At the r2SCAN+rVV10 level, KCl3 (Pbca, no. 61) shows a volume of the conventional unit cell of 444.0 Å³ and a number of formula units Z of 4.
At the vdW-DF3-opt2 level, MgHgSn2As4 (I-4) shows a volume of the unit cell of 456.9 Å³ and a number of formula units Z of 2.
According to r2SCANh, Zr2SnO5 (P2_1/c, no. 14) has a unit-cell volume of 411.5 Å³ and a number of atoms in the cell of 32.
According to PBE, Li2SbBr4 (I4/mmm, no. 139) has a conventional cell volume of 387.7 Å³, a number of atoms in the cell of 14 and a volume per atom of 27.69 Å³.
At the PBE level, NiIn2 (P-3m1) shows a unit cell volume (3 atoms) of 60.27 Å³.
According to MACE-MPA-0 (machine-learned potential), CoPtSi2 (P2_1, no. 4) has a volume of the unit cell of 101.2 Å³ and a number of atoms in the cell of 8.
At the r2SCAN+rVV10 level, AcI3 (P-6, no. 174) shows a unit cell volume (Z = 7) of 1322 Å³.
At the PBEsol level, Hg3S2Te (R3m, no. 160) shows a cell volume V (hexagonal axes, 18 atoms) of 508.4 Å³.